DFT results

crystal	space group	case	theory	result	experiment
CaO₆Zn₅	C222, No. 21	-	PET-OMAD-S (machine-learned potential)	lowest optical phonon at the zone centre (negative if imaginary) 105.8 cm⁻¹; mean lattice thermal conductivity at 300 K 18.12 W/(m K); mean lattice thermal conductivity at 300 K with a single isotope of each element 19.15 W/(m K)	-
YRuRhAs2	I-4m2	-	PBEsol	lowest optical phonon at the zone centre (negative if imaginary) 104.6 cm⁻¹	-
AuCuRb₂Se₂	C2/m, No. 12	+1% axial strain in the [100] direction	PBEsol	lowest optical phonon at the zone centre (negative if imaginary) 25.97 cm⁻¹; mean electronic relative permittivity 5.123; long-wavelength refractive index (mean over directions) 2.264	-
AsNiSc	F4̄3m, No. 216	-	PET-OMat-S (machine-learned potential)	lowest optical phonon at the zone centre (negative if imaginary) 205.2 cm⁻¹; mean lattice thermal conductivity at 300 K 14.02 W/(m K); mean lattice thermal conductivity at 300 K with a single isotope of each element 14.45 W/(m K)	-
LiTiRhPb	F-43m	+1% uniaxial strain along [001], other dimensions held	r²SCAN	lowest optical phonon at the zone centre (negative if imaginary) 157.9 cm⁻¹; mean electronic relative permittivity 21.40; long-wavelength refractive index (mean over directions) 4.626	-
CaO	-	+0.8% axial strain in the [110] direction	r²SCAN	lowest optical phonon at the zone centre (negative if imaginary) 275.9 cm⁻¹; mean electronic relative permittivity 3.521; long-wavelength refractive index (mean over directions) 1.876	unstrained CaO (Fm-3m): electronic permittivity 3.28 (square of refractive index, labelled sodium D line); unstrained CaO (cubic, Fm-3m): refractive index 1.8396 (single crystal, at 589 nm, 298 K)
α′-Ag₃In	Pm3̄m, No. 221	-	r²SCAN	lowest optical phonon at the zone centre (negative if imaginary) 89.33 cm⁻¹	-
rock-salt BaTe	Fm3̄m, No. 225	(110)-plane biaxial strain: +1.5%	PBEsol	lowest optical phonon at the zone centre (negative if imaginary) 84.66 cm⁻¹; mean lattice thermal conductivity at 300 K 6.704 W/(m K); mean lattice thermal conductivity at 300 K with a single isotope of each element 6.872 W/(m K)	-
ISeY	Pmmn, No. 59	(001)-plane biaxial strain: -1%	rVV10	lowest optical phonon at the zone centre (negative if imaginary) 39.45 cm⁻¹	-
CuGa₂LiSe₄	I4̄2m, No. 121	-0.5% axial strain in the [100] direction	HSE06	lowest optical phonon at the zone centre (negative if imaginary) 71.92 cm⁻¹	-
C49-Si₂Ti	-	-	PBEsol	lowest optical phonon at the zone centre (negative if imaginary) 196.7 cm⁻¹	-
LaPdSi	P-6m2	-	PET-MAD-S 1.6 (machine-learned potential)	lowest optical phonon at the zone centre (negative if imaginary) 99.35 cm⁻¹	-
ordered In₀.₆Ga₀.₄P₀.₆Sb₀.₄	R3m, No. 160	+2% axial strain in the [11̄00] direction	PBEsol	lowest optical phonon at the zone centre (negative if imaginary) 24.64 cm⁻¹	-
Co₂NiPt	I4/mmm, No. 139	(100)-plane biaxial strain: -3%	PBEsol	lowest optical phonon at the zone centre (negative if imaginary) 162.9 cm⁻¹	-
In3Se4	R-3m	-	rVV10	lowest optical phonon at the zone centre (negative if imaginary) 29.41 cm⁻¹	-
B₂Cr₃V	Fmm2, No. 42	-0.8% axial strain in the [001] direction	HSE06	lowest optical phonon at the zone centre (negative if imaginary) -153.7 cm⁻¹	-
In₂O₃	Pbcn, No. 60	-	PET-OMat-S (machine-learned potential)	lowest optical phonon at the zone centre (negative if imaginary) 94.25 cm⁻¹	-
Mg₂ORaS₂	Immm, No. 71	-	PET-MAD-S 1.6 (machine-learned potential)	lowest optical phonon at the zone centre (negative if imaginary) -75.85 cm⁻¹	-